DFT results

PtRh2Mg3 (No. 65) by r2SCAN meta-GGA -> formation energy relative to the convex hull 11 meV atom⁻¹, crystal binding energy relative to isolated atoms 4.25 eV/atom, total DOS at the Fermi energy 0.38 per eV per atom, bare Sommerfeld coefficient 5.34 mJ/(mol K²), ρ 8.79 g cm⁻³, ΔEf with SOC -0.621 eV/atom
Ir2Ru4Ti3Hf3 (No. 123) by PBEsol+DMFT -> γel 16.78 mJ/(mol K²)
ZnNb4Ta3 (No. 123) by r2SCAN meta-GGA -> formation energy relative to the convex hull 36 meV atom⁻¹, crystal binding energy relative to isolated atoms 6.40 eV/atom, total DOS at the Fermi energy 1.14 per eV per atom, bare Sommerfeld coefficient 21.44 mJ/(mol K²), ρ 11.63 g cm⁻³, ΔEf with SOC -0.016 eV/atom
SrFeRuAs2 (I-4m2) by r2SCAN meta-GGA -> formation energy relative to the convex hull 59 meV atom⁻¹, crystal binding energy relative to isolated atoms 4.35 eV/atom, total DOS at the Fermi energy 0.20 per eV per atom, bare Sommerfeld coefficient 2.35 mJ/(mol K²), ρ 6.63 g cm⁻³
MgGaO4B (No. 62) by r2SCAN, quasi-harmonic to first order, at constant pressure, with the electrons' part, if any -> CP (r²SCAN, T = 300 K) 115.5 J/(mol K)
CuPd8Fe2 (No. 12) by r2SCAN meta-GGA -> formation energy relative to the convex hull 27 meV atom⁻¹, crystal binding energy relative to isolated atoms 4.31 eV/atom, total DOS at the Fermi energy 0.61 per eV per atom, bare Sommerfeld coefficient 15.8 mJ/(mol K²), ρ 10.83 g cm⁻³
VNb2Ba3O9 (No. 164) by r2SCAN+U -> isochoric molar heat capacity at 50 K 54 J/(mol K), isochoric molar heat capacity at 100 K 138 J/(mol K), isochoric molar heat capacity at 200 K 250 J/(mol K), isochoric molar heat capacity at 298 K 303 J/(mol K), isochoric molar heat capacity at 600 K 352 J/(mol K), isochoric molar heat capacity at 1000 K 366 J/(mol K)
AuAg5F4 (No. 8) by r2SCAN meta-GGA -> isochoric molar heat capacity at 50 K 92 J/(mol K), isochoric molar heat capacity at 100 K 166 J/(mol K), isochoric molar heat capacity at 200 K 220 J/(mol K), isochoric molar heat capacity at 298 K 235 J/(mol K), isochoric molar heat capacity at 600 K 246 J/(mol K), isochoric molar heat capacity at 1000 K 248 J/(mol K)
AlPSe4 (No. 82) by DFT (PBEsol) -> lowest zone-center optical phonon frequency (negative if imaginary) 55.21 cm^-1, mean clamped-ion dielectric constant 7.308, average linear CTE at 300 K 13.74 ×10⁻⁶ K⁻¹, mode-averaged Grüneisen parameter at T = 300 K 0.573, Cp at 300 K 136.14 J/(mol K), entropy S at T = 298.15 K 208.08 J/(mol K)
BN (boron nitride) (No. 38) by a learned potential, quasi-harmonic to first order, at constant pressure, on a structure that the potential relaxed and DFT didn't -> constant-pressure heat capacity at 300 K from a machine-learning potential 18.4 J/(mol K) [experiment: BN (hexagonal, P63/mmc): heat capacity 19.7 J/(mol K) (298 K)]
Hf2K5F13 (No. 12) by r2SCAN meta-GGA -> isochoric molar heat capacity at 50 K 112 J/(mol K), isochoric molar heat capacity at 100 K 246 J/(mol K), isochoric molar heat capacity at 200 K 384 J/(mol K), isochoric molar heat capacity at 298 K 438 J/(mol K), isochoric molar heat capacity at 600 K 482 J/(mol K), isochoric molar heat capacity at 1000 K 492 J/(mol K)
In3TaHf4 (No. 139) by r2SCAN meta-GGA -> formation energy relative to the convex hull 28 meV atom⁻¹, crystal binding energy relative to isolated atoms 5.26 eV/atom, total DOS at the Fermi energy 0.87 per eV per atom, bare Sommerfeld coefficient 16.40 mJ/(mol K²), ρ 12.25 g cm⁻³, ΔEf with SOC -0.187 eV/atom
GaCuY4 (No. 15) by r2SCAN meta-GGA -> formation energy relative to the convex hull 93 meV atom⁻¹, crystal binding energy relative to isolated atoms 4.13 eV/atom, total DOS at the Fermi energy 0.76 per eV per atom, bare Sommerfeld coefficient 10.80 mJ/(mol K²), ρ 5.06 g cm⁻³
Y3Mg3Ir2Ag (P-62m) by r2SCAN meta-GGA -> formation energy relative to the convex hull 12 meV atom⁻¹, crystal binding energy relative to isolated atoms 4.40 eV/atom, total DOS at the Fermi energy 0.64 per eV per atom, bare Sommerfeld coefficient 13.50 mJ/(mol K²), ρ 7.22 g cm⁻³, ΔEf with SOC -0.549 eV/atom
In2Ag13 (No. 2) by r2SCAN meta-GGA -> formation energy relative to the convex hull 8 meV atom⁻¹, crystal binding energy relative to isolated atoms 2.83 eV/atom, total DOS at the Fermi energy 0.27 per eV per atom, bare Sommerfeld coefficient 9.4 mJ/(mol K²), ρ 10.11 g cm⁻³
Pt4Pd3Ge (No. 139) by r2SCAN meta-GGA -> formation energy relative to the convex hull 61 meV atom⁻¹, crystal binding energy relative to isolated atoms 5.02 eV/atom, total DOS at the Fermi energy 1.14 per eV per atom, bare Sommerfeld coefficient 21.52 mJ/(mol K²), ρ 16.21 g cm⁻³, ΔEf with SOC -0.149 eV/atom
CoYSb (No. 62) by r2SCAN meta-GGA -> formation energy relative to the convex hull 235 meV atom⁻¹, crystal binding energy relative to isolated atoms 4.50 eV/atom, total DOS at the Fermi energy 0.10 per eV per atom, bare Sommerfeld coefficient 0.72 mJ/(mol K²), ρ 7.38 g cm⁻³, ΔEf with SOC -0.697 eV/atom
TiTa2O6 (No. 12), C2/m atomic arrangement with 33% mixed pairs by PBEsol+DMFT -> γel 16.416 mJ/(mol K²)
In7AgMg4 (No. 12) by r2SCAN meta-GGA -> formation energy relative to the convex hull 43 meV atom⁻¹, crystal binding energy relative to isolated atoms 2.28 eV/atom, total DOS at the Fermi energy 0.37 per eV per atom, bare Sommerfeld coefficient 10.4 mJ/(mol K²), ρ 6.09 g cm⁻³
Nd2InGe2 (P4/mbm) by r2SCAN meta-GGA -> formation energy relative to the convex hull 0.0 meV atom⁻¹, total DOS at the Fermi energy 0.41 per eV per atom, bare Sommerfeld coefficient 4.85 mJ/(mol K²), ρ 7.34 g cm⁻³
Y2BiIrO8 (Cmmm) by r2SCAN meta-GGA -> 50 K vibrational entropy 18 J/(mol K), 100 K vibrational entropy 66 J/(mol K), 200 K vibrational entropy 167 J/(mol K), 298 K vibrational entropy 252 J/(mol K), 600 K vibrational entropy 434 J/(mol K), 1000 K vibrational entropy 581 J/(mol K)
B17Fe64Hf19 glass by r2SCAN meta-GGA (remark: a learned potential made the glass) -> vibrational entropy at 300 K 3.42 k_B per atom, zero-point vibrational energy (ZPVE) 43.2 meV atom⁻¹
ZrGaSe (No. 129) by r2SCAN meta-GGA -> formation energy relative to the convex hull 33 meV atom⁻¹, crystal binding energy relative to isolated atoms 4.77 eV/atom, total DOS at the Fermi energy 0.49 per eV per atom, bare Sommerfeld coefficient 3.42 mJ/(mol K²), ρ 6.85 g cm⁻³
Ir9Ti2Hf (No. 164) by PET-OMAD-S (machine-learned potential) -> average linear CTE at 300 K 7.352 ×10⁻⁶ K⁻¹, mode-averaged Grüneisen parameter at T = 300 K 2.266, Cp at 300 K 289.6 J/(mol K), entropy S at T = 298.15 K 410.5 J/(mol K)
Sn2FeMgO6 (No. 1) by r2SCAN+U -> 50 K vibrational entropy 8 J/(mol K), 100 K vibrational entropy 37 J/(mol K), 200 K vibrational entropy 111 J/(mol K), 298 K vibrational entropy 179 J/(mol K), 600 K vibrational entropy 329 J/(mol K), 1000 K vibrational entropy 451 J/(mol K)
Y5Sb4S (No. 71) by r2SCAN+rVV10 -> formation energy relative to the convex hull 27 meV atom⁻¹, crystal binding energy relative to isolated atoms 5.16 eV/atom, total DOS at the Fermi energy 0.23 per eV per atom, bare Sommerfeld coefficient 5.3 mJ/(mol K²), ρ 5.74 g cm⁻³, ΔEf with SOC -1.559 eV/atom
amorphous Ge32Se39Te29 by r2SCAN+rVV10 (remark: a learned potential made the glass) -> vibrational entropy at 300 K 5.15 k_B per atom, zero-point vibrational energy (ZPVE) 25.1 meV atom⁻¹
KPuTeCl2 (Cmcm) by r2SCAN+rVV10 -> formation energy relative to the convex hull 60 meV atom⁻¹, crystal binding energy relative to isolated atoms 3.98 eV/atom, total DOS at the Fermi energy 0.07 per eV per atom, bare Sommerfeld coefficient 0.85 mJ/(mol K²), ρ 4.92 g cm⁻³, ΔEf with SOC -2.016 eV/atom
Cu3ScAl2O6 (C2/m) by PET-OMAD-S (machine-learned potential) -> average linear CTE at 300 K 6.008 ×10⁻⁶ K⁻¹, mode-averaged Grüneisen parameter at T = 300 K 0.991, Cp at 300 K 223.3 J/(mol K), entropy S at T = 298.15 K 221.8 J/(mol K)
AlGaN2 (No. 156) by DFT (PBEsol) -> entropy S at T = 298.15 K 54.00 J/(mol K)
Rh2Co (No. 8) by r2SCAN meta-GGA -> formation energy relative to the convex hull 40 meV atom⁻¹, crystal binding energy relative to isolated atoms 5.18 eV/atom, total DOS at the Fermi energy 1.05 per eV per atom, bare Sommerfeld coefficient 7.44 mJ/(mol K²), ρ 11.24 g cm⁻³
PtNiSc2Sb2 (No. 115) by PBEsol+DMFT -> γel 0.408 mJ/(mol K²)